CsBaBi (F-43m) by r2SCAN+rVV10 → unit cell volume 570.4 Å³, number of atoms in the cell 12, volume per atom 47.53 Å³